First-principles data

intermetallic Pt4Au3 (space group R-3m), palladium-on-platinum substitution (site 1 of 2), 25% Pd doping
functional: WC
electronic density of states near the Fermi level (within about 0.4 eV): 1.019 states/eV per atom

intermetallic YPd (space group Cmcm), at the lattice parameters of YNi
functional: DFT-HSE06
remark: doubtful: it relaxed to a cell whose proportions differ from the given one's by over 8%
lowest optical phonon frequency at Γ (imaginary shown as negative): 98.17 cm⁻¹

zinc diarsenide (space group P21/c), zinc vacancy, lattice site 4e (0.08, 0.25, 0.39), growth environment where the defect forms most readily
functional: r2SCAN with HSE06 band edges
remark: further charges may be stable
formation energy with the Fermi level at midgap: 1.23 eV

strontianite (strontium carbonate), temperature: 300, mass of: Sr, mass: 207.2
functional: Boltzmann equation in r2SCAN, with Sr's mass set to 207.2
κl,avg (300 K, BTE, r2SCAN, mass of one element modified): 2.85 W/mK
maximum directional κL at 300 K from the r2SCAN phonon Boltzmann transport equation with one element's mass modified: 2.90 W/mK
lattice thermal conductivity along the least conductive direction at 300 K (BTE, r2SCAN, one element's atomic mass modified): 2.77 W/mK
ratio of κph along the most conductive direction to that along the least conductive at 300 K with one element assigned a different mass (Boltzmann transport, r²SCAN meta-GGA): 1.05
isotopically pure average lattice thermal conductivity at 300 K (r2SCAN, BTE, one element's mass changed): 2.90 W/mK
r²SCAN BTE mode-averaged phonon linewidth normalized by frequency at 300 K with mass substitution on one element: 3.39 %

BeB12N2 (space group R-3m)
functional: DFT-HSE06
theoretical Eg: 3.82 eV

tetragonal rutile tin(IV) oxide, hydrogen interstitial, optimal growth conditions for forming the defect
functional: r2SCAN with HSE06 band edges
formation energy with the Fermi level at midgap: -0.46 eV

CoNi2B (space group Cmcm), (110) surface, 7.8 Å film
functional: DFT-HSE06
magnetic moment: 0.59 μB/atom

cobalt aluminum oxide CoAlO3 (space group R3c)
functional: DFT-r2SCAN
crystal density: 5.24 g/cm^3
E_hull (compound itself excluded from the hull): 12 meV per atom
cohesive energy: 5.67 eV per atom

IrPtRhY3Zn3 (space group P-6)
functional: DFT-r2SCAN
ħω_p: 3.71 eV
Fermi velocity vF (rms): 4.17 ×10⁵ m/s
resistivity–mean free path product (ρλ): 16.2 ×10⁻¹⁶ Ω m²
plasma frequency along the direction where it is lowest: 3.54 eV
largest intraband plasma frequency: 4.03 eV
figure of merit ρλ along the optimal transport axis: 12.7 ×10⁻¹⁶ Ω m²

calcium rhodium iridium boride Ca2Rh4IrB4 (space group Fmmm)
functional: DFT-r2SCAN
shear modulus G: 93.8 GPa
Young modulus: 240 GPa
lateral contraction ratio ν: 0.28
crystal density: 8.06 g/cm^3
bulk modulus −V(∂P/∂V): 183 GPa
universal anisotropy: 0.20

W2Ga5 (space group P4/mbm)
functional: DFT-r2SCAN
C11: 257 GPa
C12: 110 GPa
C13: 72.6 GPa
C33: 403 GPa
C44: 49.6 GPa
C66: 88.9 GPa

Al(OH)2I·2H2O (space group C2/c)
functional: r2SCAN+rVV10
mean Bader atomic volume of aluminum: 3.1 Å³
mean Bader atomic volume of oxygen: 16.7 Å³
mean Bader atomic volume of hydrogen: 2.4 Å³
mean Bader atomic volume of iodine: 55.8 Å³